Formula; Symmetry; Functional; Result
HfMnRuAl; F-43m; r2SCAN meta-GGA; "unsigned on-site spin magnetic moment (Hf, w/ SOC) 0.16 Bohr magnetons; unsigned on-site spin magnetic moment (Mn, w/ SOC) 3.72 Bohr magnetons; unsigned on-site spin magnetic moment (Ru, w/ SOC) 0.38 Bohr magnetons; spin contribution to the total magnetic moment with SOC 3.79 μB per formula unit"
EuCrOsO6; P-31c; r2SCAN meta-GGA; "unsigned on-site spin magnetic moment (Eu, w/ SOC) 6.22 Bohr magnetons; unsigned on-site spin magnetic moment (Cr, w/ SOC) 2.15 Bohr magnetons; unsigned on-site spin magnetic moment (Os, w/ SOC) 0.97 Bohr magnetons; spin contribution to the total magnetic moment with SOC 10.88 μB per formula unit"
VFePdPt; I-4m2; r2SCAN meta-GGA; "unsigned on-site spin magnetic moment (V, w/ SOC) 1.87 Bohr magnetons; unsigned on-site spin magnetic moment (Fe, w/ SOC) 3.11 Bohr magnetons; unsigned on-site spin magnetic moment (Pt, w/ SOC) 0.23 Bohr magnetons; spin contribution to the total magnetic moment with SOC 1.21 μB per formula unit"
ScZr2TiBi2; I4mm; r2SCAN meta-GGA; unsigned on-site spin magnetic moment (Ti, w/ SOC) 1.42 Bohr magnetons
FePdPt2; R3m; r2SCAN meta-GGA; "unsigned on-site spin magnetic moment (Fe, w/ SOC) 3.27 Bohr magnetons; unsigned on-site spin magnetic moment (Pd, w/ SOC) 0.27 Bohr magnetons; unsigned on-site spin magnetic moment (Pt, w/ SOC) 0.34 Bohr magnetons; spin contribution to the total magnetic moment with SOC 4.11 μB per formula unit"
Co2RhIrSe8; P2/m; r2SCAN meta-GGA; "unsigned on-site spin magnetic moment (Co, w/ SOC) 1.63 Bohr magnetons; spin contribution to the total magnetic moment with SOC 3.49 μB per formula unit"
CaMnOsP2; I-4m2; r2SCAN meta-GGA; unsigned on-site spin magnetic moment (Mn, w/ SOC) 2.89 Bohr magnetons
Pb2US4I; C2/m; r2SCAN+rVV10; unsigned on-site spin magnetic moment (U, w/ SOC) 1.08 Bohr magnetons
MnCuAuZn; F-43m; r2SCAN meta-GGA; "unsigned on-site spin magnetic moment (Mn, w/ SOC) 4.02 Bohr magnetons; spin contribution to the total magnetic moment with SOC 4.11 μB per formula unit"
LiMnTeO6; P312; r2SCAN meta-GGA; "unsigned on-site spin magnetic moment (Mn, w/ SOC) 2.25 Bohr magnetons; spin contribution to the total magnetic moment with SOC 2.00 μB per formula unit"
TaNb2V; P4/mmm; r2SCAN meta-GGA; unsigned on-site spin magnetic moment (V, w/ SOC) 1.59 Bohr magnetons
MnTi3Sb2(PO4)6; P1; r2SCAN+U; "unsigned on-site spin magnetic moment (Mn, w/ SOC) 4.12 Bohr magnetons; spin contribution to the total magnetic moment with SOC 3.00 μB per formula unit"